DFT results

| Crystal | Space group | Case | Method | Result | lab value |
|---|---|---|---|---|---|
| CaSr2Ba3O6 | C2/m, monoclinic | - | DFT (r2SCAN) | mean Bader charge (Ba) 1.46 e; mean Bader charge (Sr) 1.55 e; mean Bader charge (Ca) 1.56 e; mean Bader charge (O) -1.50 e | - |
| ordered Zn2Si0.5Ge0.5O4 | F-43m, cubic | - | TASK | mean electron mass 0.32 m_e | - |
| TaHf2N4 | Fd-3m, cubic | - | DFT (r2SCAN) | interband ε2 (0.5 eV) 16; interband ε2 (0.75 eV) 11; interband ε2 (1 eV) 4.6; interband ε2 (1.25 eV) 1.7; interband ε2 (1.5 eV) 2.0; interband ε2 (2 eV) 1.4 | - |
| Mn3TaHf2 | P6_3/mmc, hexagonal | - | DFT (r2SCAN) | nearest neighbours (Mn–Mn) 2.51 Å; nearest neighbours (Ta–Mn) 2.66 Å; nearest neighbours (Hf–Mn) 3.03 Å | - |
| Cu2GeSe3 | Cmc21 | - | DFT-PBEsol | elastic Debye temperature 265.9 K | Cu2GeSe3 (tetragonal): Debye temperature = 168 K (300 K) |
| CaCs2I4 | I4/mmm, tetragonal | (100)-oriented surface, 15.1 Å film | HISS | calculated smallest direct gap 4.995 eV | - |
| titanium aluminum carbide 312 MAX phase | - | - | HSE06 + spin-orbit coupling | undoped Seebeck coefficient with scattering by density of states (600 K) 12 μV/K; undoped Seebeck coefficient with scattering by density of states (900 K) 14 μV/K | - |
| delafossite copper tantalum nitride | R-3m, rhombohedral | - | DFT (r2SCAN) | energy of formation -0.7 eV/atom | - |
| ordered BaZr0.5Ti0.5O3 | Fm-3m, cubic | - | DFT (r2SCAN) | electrons per atom (filled shells, O 2p) 5.1; band centre from the valence band top (filled shells, O 2p) -1.84 eV | - |
| CrAl3S6 | R3, rhombohedral | at 600 K | DFT (r2SCAN) | lattice thermal conductivity 3.5 W/(m K); isotopically pure lattice thermal conductivity 3.5 W/(m K); lattice thermal conductivity in 100 nm grains 2.9 W/(m K); lattice thermal diffusivity 1.6 mm²/s; isochoric heat capacity 2.26 MJ/(m³ K); heat capacity weighted anharmonic linewidth percent of frequency 3.2 | - |
| Ag3Li | I4/mmm, tetragonal | - | DFT (r2SCAN) | density 8.28 g/cm³; energy above competing phases -5 meV/atom; cohesive energy 2.66 eV/atom; states at Fermi level 0.27 per eV per atom | - |
| RbRuF6 (rubidium hexafluororuthenate(V)) | R-3m, rhombohedral | - | RS-DDH | calculated band gap 6.4 eV | - |
| BaSbSeS2 | P2_1/c, monoclinic | (100)-oriented surface | r²SCAN+rVV10 | surface energy 0.2 J/m2 | - |
| ZrTa2C3 | Immm | - | DFT (r2SCAN) | shear modulus 215 GPa; Young's modulus 521 GPa; Poisson ratio 0.21; density 11.6 g/cm³; hydrostatic bulk modulus 302 GPa; universal anisotropy index 0.15 | - |
| Sr3Na6P4S16 | R3m, rhombohedral | - | r²SCAN shifted to the HSE06 gap | refractive index at 589 nm (across c) 2.16; refractive index at 589 nm (along c) 2.14 | - |
| Ru2NbCa | P4/mmm, tetragonal | - | DFT (r2SCAN) | absorption of a small sphere in water (400 to 700 nm) 12 μm²/μm³; absorption of a small sphere in water (700 to 1350 nm) 5.3 μm²/μm³ | - |
| AuAg2RbSe2 | C2/m, monoclinic | - | DFT (r2SCAN) | energy of formation -0.5 eV/atom | - |
| Mn22GeC6 | P-1 | - | DFT (r2SCAN) | states at the Fermi level per eV per atom of its element (Mn 3d) 0.66; states at the Fermi level per eV per atom of its element (Ge 4s) 0.013; states at the Fermi level per eV per atom of its element (Ge 4p) 0.19; states at the Fermi level per eV per atom of its element (C 2p) 0.11 | - |
| AlHf4Ge7 | C2, monoclinic | - | DFT (r2SCAN) | lattice constant a 5.339 Å; lattice constant b 5.338 Å; lattice constant c 15.11 Å | - |
| CuGe2As3 | Imm2, orthorhombic | - | DFT (r2SCAN) | field gradient Vzz (Cu) 2.55 ×10²¹ V/m²; field gradient's asymmetry (Cu) 0.49; quadrupole coupling size (Cu) 13.6 MHz; highest NQR line (Cu) 7.05 MHz; field gradient Vzz (Ge) -4.32 ×10²¹ V/m²; field gradient's asymmetry (Ge) 0.27 | - |
| Dy3NiSi2 | Pnma | - | DFT (r2SCAN) | field gradient Vzz (Ni) 7.88 ×10²¹ V/m²; field gradient's asymmetry (Ni) 0.45; quadrupole coupling size (Ni) 30.9 MHz; highest NQR line (Ni) 16.0 MHz | - |
| Pt3MnCa2 | R-3m, rhombohedral | (01-12)-oriented surface, top layer half a plane of Ca, then MnPt | DFT (r2SCAN) | work function 3.2 eV | - |
| NiZr2Ge | P2_1/m, monoclinic | - | DFT (r2SCAN) | bulk modulus 140 GPa | - |
| Al2FeTi2 | I4_1/amd, tetragonal | - | DFT (r2SCAN) | interband ε2 (0.5 eV) 41; interband ε2 (0.75 eV) 41; interband ε2 (1 eV) 40; interband ε2 (1.25 eV) 38; interband ε2 (1.5 eV) 36; interband ε2 (2 eV) 26 | - |